In5AlP6 [R3] was studied in GGA-PBEsol, where its cell volume (hexagonal axes, 36 atoms) equals 877.4 Å³ and its volume per atom equals 24.37 Å³.

Within r2SCAN+U, F₃Mn₂O₃Ta [#4] is found to have a cell volume V of 229.7 Å³, a number of atoms in the cell of 18 and a volume per atom of 12.76 Å³.

GaNiTa [#216] was studied in r2SCAN+rVV10, where its volume of the conventional unit cell equals 183.5 Å³, its number of formula units Z equals 4 and its volume per atom equals 15.29 Å³.

Within r2SCAN+rVV10, Bi₃Ca₉N₂ [#164] is found to have a volume of the conventional unit cell (Z = 1) of 358.4 Å³.

AgBa₂O₄ [#139] was studied in GGA-PBEsol, where its unit cell volume (14 atoms) equals 220.0 Å³ and its volume per atom equals 15.71 Å³.

Within PET-OMAD-S (machine-learned potential), C₃NV₆ [#146] is found to have a cell volume (hexagonal axes) of 294.7 Å³ and a number of formula units Z of 3.

Within HSE06, Al₂NiPtZr₈ [#89] is found to have a unit-cell volume of 241.4 Å³, a number of formula units Z of 1 and a volume per atom of 20.12 Å³.

GeLu₄O₁₄Si₃ [#6] was studied in GGA-PBEsol, where its cell volume equals 273.7 Å³, its number of formula units Z equals 1 and its volume per atom equals 12.44 Å³.

Within PBE+D3(BJ), cadmium dichloride (CdCl₂) [#166] is found to have a unit cell volume (hexagonal axes, 9 atoms) of 224.7 Å³.

Within r²SCAN, HgTe [P42/mnm] is found to have a volume of the conventional unit cell of 300.3 Å³ and a number of atoms in the cell of 8.

Al₂Cu₃Ti₅ [#156] was studied in r²SCAN, where its conventional cell volume equals 152.4 Å³ and its number of atoms in the cell equals 10.

rock-salt caesium fluoride was studied in LDA, where its unit cell volume (8 atoms) equals 196.8 Å³.

CHfMg₂N₄Ti₂ [#12] was studied in r²SCAN, where its unit cell volume equals 208.4 Å³ and its number of atoms in the cell equals 20.

Within r²SCAN, Cd₄GeO₈Sn [#12] is found to have a unit cell volume of 373.2 Å³ and a number of atoms in the cell of 28.

Within r2SCAN+rVV10, MoS₄Ti [#2] is found to have a cell volume of 110.2 Å³ and a number of atoms in the cell of 6.

Within PET-OMat-S (machine-learned potential), Au₂Cs₂HfSe₄ [#21] is found to have a cell volume V (18 atoms) of 580.2 Å³ and a volume per atom of 32.23 Å³.

LaRhGa11 [C2/m] was studied in r²SCAN, where its unit cell volume equals 469.6 Å³ and its number of formula units Z equals 2.

Within r²SCAN, Ag₂₃F₈NaS₈ [#1] is found to have a unit cell volume of 708.8 Å³ and a number of formula units Z of 1.

zirconium chloride (ZrCl₄) [#13] was studied in PBE+D3(BJ), where its conventional cell volume equals 272.4 Å³, its number of atoms in the cell equals 10 and its volume per atom equals 27.24 Å³.

B8 aluminium arsenide was studied in GFN1-xTB (tight binding) (remark: doubtful: it relaxed to a cell whose proportions differ from the given one's by over 8%), where its unit cell volume (4 atoms) equals 66.99 Å³.

LiCd12Zn3HTe15 [R3m] was studied in HSEsol, where its conventional cell volume (hexagonal axes) equals 3039 Å³, its number of atoms in the cell equals 96 and its volume per atom equals 31.66 Å³.

Hg3ZnSeTe3 [Pmm2] was studied in r²SCAN, where its unit-cell volume (8 atoms) equals 256.9 Å³.

Within HSE06, As₃Ba₂In₂PSr [#8] is found to have a conventional cell volume (18 atoms) of 535.0 Å³.

AgCo₃Mo₂ [#187] was studied in GGA-PBEsol, where its conventional cell volume equals 78.20 Å³, its number of formula units Z equals 1 and its volume per atom equals 13.03 Å³.

indium monobromide (InBr) [#221] was studied in TPSS, where its unit cell volume (2 atoms) equals 61.01 Å³.

Within GGA-PBEsol, Ca3Ag2Al [Cmmm] is found to have a cell volume of 292.5 Å³, a number of atoms in the cell of 12 and a volume per atom of 24.38 Å³.

Fe₅Si₃ [#65] was studied in r²SCAN, where its volume of the unit cell equals 166.6 Å³ and its number of formula units Z equals 2.

Al₂Cu₂P₈Si₃Ti [#81] was studied in r²SCAN, where its unit cell volume (16 atoms) equals 302.9 Å³.

Within GGA-PBEsol, CoCuNi [#156] is found to have a conventional cell volume (3 atoms) of 32.03 Å³.

MgAg2SiS4 [I-42m] was studied in GGA-PBEsol, where its unit cell volume equals 337.7 Å³, its number of atoms in the cell equals 16 and its volume per atom equals 21.11 Å³.

Within r²SCAN, Al₆CoGe₂ [#189] is found to have a cell volume V (Z = 1) of 141.8 Å³.

Within r²SCAN, CaPtH3 [Pm-3m] is found to have a volume of the conventional unit cell (5 atoms) of 51.30 Å³.